{"formula": "wurtzite zinc selenide", "xc": "Stillinger-Weber (force field)", "volume of the conventional unit cell [Å³]": 91.09, "number of formula units Z": 2}
{"formula": "KCaGd2Y3O5Cl6", "sg": "Cm", "xc": "r²SCAN", "volume of the conventional unit cell (36 atoms) [Å³]": 832.7}
{"formula": "MoGa₆Al₇Sb₇As₇", "sg": "R3, no. 146", "xc": "r2SCAN+rVV10", "volume of the conventional unit cell (hexagonal axes, 84 atoms) [Å³]": 2179}
{"formula": "Ba₃Pt₂Bi₇", "sg": "P2/m, no. 10", "xc": "r2SCAN+rVV10", "volume of the conventional unit cell (Z = 1) [Å³]": 382.4}
{"formula": "wurtzite magnesium oxide", "sg": "P6₃mc, no. 186", "xc": "PET-OMAD-S (machine-learned potential)", "volume of the conventional unit cell (Z = 2) [Å³]": 47.59, "volume per atom [Å³]": 11.90}
{"formula": "YAu₂ZnGa", "sg": "I4̄m2, no. 119", "xc": "r²SCAN", "volume of the conventional unit cell [Å³]": 194.7, "number of formula units Z": 2, "volume per atom [Å³]": 19.47}
{"formula": "PtOSe", "sg": "P3m1, no. 156", "xc": "rVV10", "volume of the conventional unit cell (3 atoms) [Å³]": 47.34}
{"formula": "diamond-cubic Ge", "sg": "Fd-3m", "xc": "DFT-LDA", "volume of the conventional unit cell [Å³]": 174.7, "number of atoms in the cell": 8}
{"formula": "V₃Sb₂", "sg": "C2/m, no. 12", "xc": "r2SCAN+rVV10", "volume of the conventional unit cell (Z = 4) [Å³]": 365.4, "volume per atom [Å³]": 18.27}
{"formula": "BaNiSn", "sg": "C2/m, no. 12", "xc": "r²SCAN", "volume of the conventional unit cell (Z = 4) [Å³]": 336.0}
{"formula": "BaIrTe", "sg": "P-6m2", "xc": "optB86b-vdW", "volume of the conventional unit cell [Å³]": 84.98, "number of atoms in the cell": 3}
{"formula": "SrMg₆Zn₄", "sg": "P6̄m2, no. 187", "xc": "MACE-MPA-0 (machine-learned potential)", "volume of the conventional unit cell [Å³]": 237.3, "number of formula units Z": 1}